First-principles data

Calculations on perovskite Ti3AlN with r2SCAN yield a volume of the unit cell (5 atoms) of 69.50 Å³. With r2SCAN+rVV10, we obtain for LaHf3As4 in #166 a volume of the conventional unit cell (hexagonal axes, 24 atoms) of 523.9 Å³. With r2SCAN, we obtain for Pu4LaCo3 in #140 (remark: doubtful) a unit cell volume (Z = 4) of 692.1 Å³ and a volume per atom of 21.63 Å³. With r2SCAN, we obtain for Mg2Ni3Rh in R-3m a volume of the conventional unit cell (hexagonal axes, Z = 3) of 243.2 Å³ and a volume per atom of 13.51 Å³. With r2SCAN, we obtain for TiPd5Hg2 in #71 a unit cell volume of 258.6 Å³ and a number of atoms in the cell of 16. With PET-OMat-S (machine-learned potential), we obtain for TiWCr2N2 in #99 a volume of the conventional unit cell (6 atoms) of 63.47 Å³ and a volume per atom of 10.58 Å³. Calculations on Fe3RhPt2 in P3m1 with PBEsol yield a cell volume V of 79.70 Å³ and a number of formula units Z of 1. With r2SCAN-L, we obtain for Ba2CrNbO6 in #225 (remark: not the ground state) a unit-cell volume of 523.5 Å³ and a number of atoms in the cell of 40. With r2SCAN, we obtain for Cd4Zn2SeS3Te2 in #5 a unit cell volume (Z = 2) of 645.2 Å³ and a volume per atom of 26.89 Å³. With PBEsol, we obtain for Au2Ag3 in #12 a volume of the conventional unit cell of 167.7 Å³ and a number of formula units Z of 2. Calculations on KNaSn2Bi2 in P4mm with r2SCAN yield a cell volume of 225.7 Å³, a number of formula units Z of 1 and a volume per atom of 37.61 Å³. With PBEsol, we obtain for NaHZnSiO4 in #19 a volume of the conventional unit cell (Z = 4) of 369.3 Å³. With TM, we obtain for Ir2CuAl in P4mm a unit cell volume (4 atoms) of 52.38 Å³. With PET-OMAD-S (machine-learned potential), we obtain for AgCuZnSiSe4 in #82 a cell volume V (16 atoms) of 353.7 Å³. Calculations on Zr7Te12 in #156 with r2SCAN yield a cell volume (Z = 3) of 1732 Å³. With r2SCAN+rVV10, we obtain for Lu3RhO6 in #14 a conventional cell volume of 240.0 Å³ and a number of atoms in the cell of 20. With PW91, we obtain for InScSe3 in P63/mmc a conventional cell volume of 274.1 Å³, a number of formula units Z of 2 and a volume per atom of 27.41 Å³. With HSEsol, we obtain for Ba2SiSe4 in #62 a cell volume V of 814.8 Å³ and a number of formula units Z of 4. Calculations on Zr3Nb2Si4 in P41212 with r2SCAN yield a unit cell volume of 619.9 Å³ and a number of formula units Z of 4. Calculations on MnRh2Al3 in P4/mmm with HSE06 yield a unit cell volume of 81.98 Å³ and a number of formula units Z of 1. With r2SCAN+SOC, we obtain for MgZrZn2 in #123 a volume of the conventional unit cell (Z = 1) of 70.73 Å³. Calculations on CdB2O3F2 in P31m with SCAN+rVV10 yield a unit-cell volume (8 atoms) of 72.30 Å³. With r2SCAN, we obtain for YSc3 in #187 a unit cell volume (Z = 1) of 108.4 Å³. Calculations on GdAgGe in #189 with PBE+D3 yield a conventional cell volume (Z = 3) of 184.4 Å³. With r2SCAN, we obtain for Cs4ZrTiAs4 in #82 a unit-cell volume of 724.2 Å³, a number of formula units Z of 2 and a volume per atom of 36.21 Å³. With r2SCAN, we obtain for MoMnRuRh in #99 a unit cell volume of 56.60 Å³ and a number of atoms in the cell of 4. Calculations on Ce3Pt4Ge2Si2 in Immm with PET-OMat-S (machine-learned potential) yield a volume of the conventional unit cell of 436.2 Å³ and a number of formula units Z of 2. Calculations on Mn2FeCo7 in #1 with MEAM (force field) yield a volume of the unit cell (10 atoms) of 112.5 Å³ and a volume per atom of 11.25 Å³. Calculations on ordered Mg0.25Cd0.5Hg0.25S0.5Se0.5 in #6 with HSEsol+SOC yield a unit cell volume of 205.3 Å³, a number of atoms in the cell of 8 and a volume per atom of 25.66 Å³. Calculations on cubic perovskite SrTaO3 in #221 with PBE yield a cell volume (Z = 1) of 67.00 Å³. Calculations on In2SSe2 in #156 with PBE+D4 yield a cell volume (5 atoms) of 123.4 Å³ and a volume per atom of 24.69 Å³. Calculations on ordered Hf0.5Zr0.5O2 in #14 with BLYP yield a cell volume (12 atoms) of 159.4 Å³.